Simulation summary

| compound | symmetry | case | theory | remark | result |
|---|---|---|---|---|---|
| cubic Fe₄PdV | F4̄3m | - | r²SCAN | - | formation energy -0.04 eV per atom |
| cubic BiLaNi | F4̄3m | - | PBEsol | - | lowest optical phonon at the zone centre (negative if imaginary) 119.4 cm⁻¹; birefringence (extraordinary less ordinary index) 0.000 |
| orthorhombic SbScTe₃ | Pnma | - | r²SCAN+rVV10 | - | rms displacement along one axis at 298 K (Sc) 0.116 Å; rms displacement along one axis at 298 K (Sb) 0.151 Å; rms displacement along one axis at 298 K (Te) 0.122 Å |
| Cd3BeTe4 | P-43m | interstitial Cd | r²SCAN+rVV10 with HSE06 band edges | - | emission width at 300 K (electron capture at charge +1) 0.33 eV |
| Rb2NaZnF6 | Fm-3m | - | r²SCAN | - | magnetisation 0.078 T; spin polarisation at Fermi level -100 % |
| cubic La₈SiTe₇ | Fm3̄m | (100) facet | RPBE | on the La4SiTe3 side of (100), next to La and Si | energy of N2's fragments side by side in RPBE -1.92 eV |
| Fm-3m Ag(100) on I-4 ZnGa2Te4(100) | - | - | r²SCAN+rVV10 | - | shortest distance across 2.70 Å; interface dipole -0.72 eV |
| monoclinic O₃SeZn | P2₁/c | calculated at 300 K | r²SCAN | - | frequency below which heat is carried (50%) 41 cm-1; frequency below which heat is carried (90%) 141 cm-1 |
| amorphous (Ta₂O₅)₀.₇₁(Bi₂O₃)₀.₂₉ | - | - | r²SCAN+rVV10 | a learned potential made the glass | mean Born charge (Bi) 4.44 e; mean Born charge (O) -2.57 e; mean Born charge (Ta) 6.17 e |
| tetragonal GaNb₂Pd | P4/mmm | - | r²SCAN | - | field gradient Vzz (Nb) -2.90 ×10²¹ V/m²; field gradient's asymmetry (Nb) 0.86; quadrupole coupling size (Nb) 22.4 MHz; highest NQR line (Nb) 3.50 MHz; field gradient Vzz (Pd) -5.76 ×10²¹ V/m²; field gradient's asymmetry (Pd) 0.00 |
| Cs2Sr2PAs | P4mm | -1.5% biaxial strain in the (001) plane | WC | - | calculated smallest direct gap 1.153 eV |
| Ca2MnIrO6 | P21/m | - | r²SCAN+U | - | formation energy -2.24 eV per atom |